Crystal	Space group	Functional	Remark	Result
Cs2Se	P63/mmc	PBE	-	unit cell volume 261.7 Å³; number of formula units Z 2
monoclinic GeSn2N4	P2_1/m, No. 11	LDA	-	unit cell volume 207.8 Å³; number of atoms in the cell 14
monoclinic ScInSe3	P2_1/m, No. 11	PBEsol	-	unit cell volume 266.7 Å³; number of atoms in the cell 10
monoclinic Au5Ag	P2/m, No. 10	HSE03	-	unit cell volume (Z = 1) 105.6 Å³
Sn2Te5	C2/m	rev-vdW-DF2	-	unit cell volume 484.4 Å³; number of formula units Z 2; volume per atom 34.60 Å³
rhombohedral Ba3Lu4O9	R32, No. 155	PBEsol	-	unit cell volume (hexagonal axes) 765.5 Å³; number of atoms in the cell 48; volume per atom 15.95 Å³
trigonal MoVS3Se	P3m1, No. 156	LDA	doubtful	unit cell volume (6 atoms) 101.0 Å³; volume per atom 16.83 Å³
orthorhombic SnGeSi8	Imm2, No. 44	PET-OMat-S (machine-learned potential)	-	unit cell volume (20 atoms) 440.5 Å³